At the r²SCAN+U level, MgO₁₅V₆ (#8) shows an energy above the hull (EAH) of 44 meV/atom, a density of states at the Fermi energy of 0.05 per eV per atom, an unrenormalized Sommerfeld coefficient γ_0 of 2.6 mJ/(mol K²) and a density ρ of 3.52 g/cm3.

According to r2SCAN, AsRu₆Ti₅ (#71) has an energy above the hull (EAH) of 17 meV/atom, an energy of cohesion of 6.09 eV/atom, a density of states at the Fermi energy of 0.24 per eV per atom, an unrenormalized Sommerfeld coefficient γ_0 of 6.7 mJ/(mol K²) and a density ρ of 8.97 g/cm3.

According to r2SCAN, Bi₄Cu₃O₁₂Sr (#204) has an energy above the hull (EAH) of 82 meV/atom, an energy of cohesion of 4.01 eV/atom, a density of states at the Fermi energy of 0.10 per eV per atom, an unrenormalized Sommerfeld coefficient γ_0 of 4.6 mJ/(mol K²), a density ρ of 8.11 g/cm3 and an E_form (SOC) of -1.074 eV/atom.

At the r2SCAN level, In₆PtRh₅ (#65) shows an energy above the hull (EAH) of 21 meV/atom, an energy of cohesion of 4.45 eV/atom, a density of states at the Fermi energy of 0.29 per eV per atom, an unrenormalized Sommerfeld coefficient γ_0 of 8.2 mJ/(mol K²), a density ρ of 11.63 g/cm3 and an E_form (SOC) of -0.506 eV/atom.

According to r2SCAN, ScSi₂Y (#38) has an energy above the hull (EAH) of 32 meV/atom, an energy of cohesion of 5.22 eV/atom, a density of states at the Fermi energy of 0.50 per eV per atom, an unrenormalized Sommerfeld coefficient γ_0 of 4.76 mJ/(mol K²) and a density ρ of 3.95 g/cm3.

At the r2SCAN level, CuN₂Sr₂ (#139) shows an energy above the hull (EAH) of 42 meV/atom, an energy of cohesion of 3.98 eV/atom, a density of states at the Fermi energy of 0.43 per eV per atom, an unrenormalized Sommerfeld coefficient γ_0 of 5.05 mJ/(mol K²) and a density ρ of 4.85 g/cm3.

At the r2SCAN level, BaMg₂Zn (#63) shows an energy above the hull (EAH) of 4 meV/atom, an energy of cohesion of 1.87 eV/atom, a density of states at the Fermi energy of 0.61 per eV per atom, an unrenormalized Sommerfeld coefficient γ_0 of 5.80 mJ/(mol K²) and a density ρ of 3.52 g/cm3.

According to r2SCAN, Mg₅SnZn₄ (#123) has an energy above the hull (EAH) of 116 meV/atom, an energy of cohesion of 1.83 eV/atom, a density of states at the Fermi energy of 0.38 per eV per atom, an unrenormalized Sommerfeld coefficient γ_0 of 8.8 mJ/(mol K²), a density ρ of 4.47 g/cm3 and an E_form (SOC) of -0.061 eV/atom.

At the r²SCAN+rVV10 level, CaSr₂Te₄Y (#10) shows an energy above the hull (EAH) of 28 meV/atom, an energy of cohesion of 4.43 eV/atom, a density of states at the Fermi energy of 0.29 per eV per atom, an unrenormalized Sommerfeld coefficient γ_0 of 5.44 mJ/(mol K²), a density ρ of 5.10 g/cm3 and an E_form (SOC) of -1.860 eV/atom.

At the r²SCAN+rVV10 level, Cr₂PSe₆ (#162) shows an energy above the hull (EAH) of 52 meV/atom, an energy of cohesion of 3.49 eV/atom, a density of states at the Fermi energy of 0.42 per eV per atom, an unrenormalized Sommerfeld coefficient γ_0 of 9.00 mJ/(mol K²) and a density ρ of 5.38 g/cm3.

According to r2SCAN, InIrMgPd (#216) has an energy above the hull (EAH) of 17 meV/atom, an energy of cohesion of 4.34 eV/atom, a density of states at the Fermi energy of 0.38 per eV per atom, an unrenormalized Sommerfeld coefficient γ_0 of 3.64 mJ/(mol K²), a density ρ of 11.27 g/cm3 and an E_form (SOC) of -0.491 eV/atom.

At the r²SCAN+rVV10 level, AuLa₄PTe₂ (#10) shows an energy above the hull (EAH) of 62 meV/atom, an energy of cohesion of 5.23 eV/atom, a density of states at the Fermi energy of 0.76 per eV per atom, an unrenormalized Sommerfeld coefficient γ_0 of 14.40 mJ/(mol K²), a density ρ of 6.91 g/cm3 and an E_form (SOC) of -1.583 eV/atom.